Simulation summary

GFN1-xTB (tight binding) predicts that SiGe (space group P3m1) has a volume of the unit cell of 184.9 Å³ and a number of atoms in the cell of 8.
PBEsol predicts that spinel CdGa$_{2}$O$_{4}$ (space group No. 227) has a unit cell volume (Z = 8) of 644.3 Å³.
HSE06 gives Ge$_{6}$MoWCo$_{4}$ (space group No. 139) a unit cell volume (24 atoms) of 306.8 Å³.
r2SCAN+SOC gives Y2PbC (space group P63/mmc) a conventional cell volume of 182.9 Å³, a number of formula units Z of 2 and a volume per atom of 22.86 Å³.
PBEsol gives Rh$_{3}$Co$_{7}$ (space group No. 38) a cell volume V of 230.8 Å³ and a number of atoms in the cell of 20.
r2SCAN predicts that MgV$_{2}$O$_{6}$ (space group No. 98) has a conventional cell volume (36 atoms) of 1289 Å³.
PBEsol gives GaAl4P2Sb3 (space group Imm2) a volume of the conventional unit cell of 507.5 Å³, a number of formula units Z of 2 and a volume per atom of 25.37 Å³.
r2SCAN+rVV10 predicts that TaV$_{2}$Se$_{6}$ (space group No. 12) has a unit cell volume of 396.9 Å³, a number of atoms in the cell of 18 and a volume per atom of 22.05 Å³.
SevenNet-0 (machine-learned potential) predicts that Pd$_{2}$GeSi (space group No. 31) has a unit-cell volume of 125.6 Å³ and a number of formula units Z of 2.
PBEsol predicts that MoCrC2S2 (space group P2/m) has a unit cell volume of 77.50 Å³ and a number of formula units Z of 1.
PBEsol gives CsK$_{2}$Bi (space group No. 225) a unit cell volume of 659.3 Å³ and a number of formula units Z of 4.
PBEsol gives TlCu$_{2}$Br$_{3}$ (space group No. 63) a cell volume (Z = 4) of 621.0 Å³ and a volume per atom of 25.87 Å³.